We ran DFT-HSE06 on Nb2TaTiSi2 (Immm) (remark: doubtful: the cell and its end members may not have kept one structure) and found that its energy of mixing from NbTiSi and NbTaSi in the I4/mmm structure is -14.39 meV/atom.

When an Au-for-Al substitution (Au_{Al}) in gamma′-Ni3Al (Pm-3m) (1 of 8 replaced) is calculated with DFT-HSE06, the density of states within about 0.4 eV of the Fermi level is 0.290 states/eV per atom, the spin polarisation near the Fermi level is -13.70 % and the largest spin moment on one atom is 0.604 μB.